Calculated properties

crystal & symmetry & functional & remark & result \\
\hline
beta-NaOH·4H$_{2}$O & - & r2SCAN+rVV10 & - & unit-cell volume (Z = 4) 481.2 Å³ \\
Nb$_{5}$Ni & Cmmm & PBEsol & - & unit-cell volume (Z = 2) 196.2 Å³ \\
Ce$_{5}$Pa & I4$_{1}$/amd & r2SCAN & - & unit-cell volume (Z = 4) 607.4 Å³; volume per atom 25.31 Å³ \\
Cu$_{2}$In$_{2}$TeS$_{3}$ & C2 & r2SCAN+rVV10 & - & unit-cell volume 366.7 Å³; number of formula units Z 2 \\
RbPt$_{2}$In$_{3}$ & P4/nmm & r2SCAN+rVV10 & - & unit-cell volume (12 atoms) 300.1 Å³; volume per atom 25.01 Å³ \\
βII-lithium iron silicate & - & HSE06 & - & unit-cell volume 164.5 Å³; number of atoms in the cell 16 \\
ScMnGe & Pnma & SevenNet-l3i5 (machine-learned potential) & not the ground state & unit-cell volume 200.9 Å³; number of formula units Z 4 \\
NaReF$_{8}$ & P4/nmm & r2SCAN & - & unit-cell volume 241.8 Å³; number of formula units Z 2 \\
GaAl$_{2}$As$_{3}$ & P3m1 & GFN1-xTB (tight binding) & - & unit-cell volume 134.6 Å³; number of formula units Z 1 \\
Ba$_{4}$YLu$_{3}$O$_{10}$ & C2 & PBEsol & - & unit-cell volume (36 atoms) 633.7 Å³; volume per atom 17.60 Å³ \\
BeCu3O4 & Cm & MACE-MPA-0 (machine-learned potential) & - & unit-cell volume 162.9 Å³; number of formula units Z 2 \\
YNi$_{3}$Al$_{2}$ & Cmmm & r2SCAN & - & unit-cell volume 176.5 Å³; number of atoms in the cell 12 \\